tetragonal AuPd3 in I4/mmm (in the AuCu3 lattice) was studied in AM05, where its theoretical band gap equals 0.00 eV.
orthorhombic CsNaPdBi2 in Cmcm was studied in HSE06, where its theoretical band gap equals 0.69 eV.
Sr2LaCoMnO7 in Cm was studied in r2SCAN+U, where its theoretical band gap equals 0.00 eV.
tetragonal Ca4MnO5 in I4/m was studied in HSE06, where its theoretical band gap equals 4.43 eV.
rhombohedral AgBiTe2 in R-3m was studied in r2SCAN+rVV10, where its theoretical band gap equals 0.00 eV. Experimentally, AgBiTe2 (rocksalt (B1), Fm-3m) has a band gap of 0.3 eV.
Within HISS, orthorhombic Hf2VCN2 in Imm2 (remark: not the ground state; doubtful) is found to have a theoretical band gap of 0.00 eV.
monoclinic KBeUS4 in P21/m was studied in HSE06, where its theoretical band gap equals 0.91 eV.
Within LDA, triclinic TiSOCl6 in P-1 (P = 2 GPa) is found to have a theoretical band gap of 2.08 eV.
Within vdW-DF-cx, tetragonal TiPtNiZn in I-4m2 (-0.75% strain applied along the [100] axis) is found to have a theoretical band gap of 0.00 eV.
orthorhombic BSeCl in Amm2 (uniaxially strained by +2% along [010], zero transverse strain) was studied in HSE06+D3, where its theoretical band gap equals 2.97 eV.
tetragonal ZnAc2O4 in I4/mmm (biaxially strained by +1% in the (001) plane, cell otherwise fixed) was studied in PBEsol, where its theoretical band gap equals 0.91 eV.
orthorhombic Li2YbNb2O7 in Imm2 was studied in HSE06, where its theoretical band gap equals 0.40 eV.
Within r²SCAN, elpasolite Cs2NaBiF6 in Fm-3m is found to have a theoretical band gap of 5.56 eV.
Within HSE06+D3, tetragonal PbSiAs2 in I-42d is found to have a theoretical band gap of 0.34 eV.
Within WC, SrLiP in P63/mmc (on the lattice of SrLiAs) is found to have a theoretical band gap of 1.17 eV.
Within WC, trigonal SrHfP2O8 in P-3m1 is found to have a theoretical band gap of 4.29 eV.